Simulation summary

formula	symmetry	functional	result
tantalum vanadium sulfide TaVS<sub>5</sub>	I4mm, #107	PET-OMAD-S (machine-learned potential)	unit-cell volume 430.5 Å³; number of atoms in the cell 14
Ti<sub>5</sub>TaOs<sub>4</sub> intermetallic	R-3m, #166	DFT-r2SCAN	unit-cell volume (hexagonal axes, Z = 3) 451.8 Å³
Ba3Ti2SnO9	Cmm2	RPBE	unit-cell volume 430.8 Å³; number of atoms in the cell 30
vanadium tungsten nitride VWN<sub>2</sub>	P-6m2, #187	SevenNet-0 (machine-learned potential)	unit-cell volume 38.25 Å³; number of atoms in the cell 4
Ti3Tc	Fm-3m	DFT-r2SCAN	unit-cell volume 255.4 Å³; number of formula units Z 4
Pt<sub>8</sub>Ag intermetallic	I4/mmm, #139	PET-OMat-S (machine-learned potential)	unit-cell volume (18 atoms) 283.8 Å³
SrCaInN	Cmcm	DFT-PBEsol	unit-cell volume 377.2 Å³; number of atoms in the cell 16; volume per atom 23.57 Å³
titanium dioxide(B)	-	DFT-PBE	unit-cell volume (Z = 8) 291.9 Å³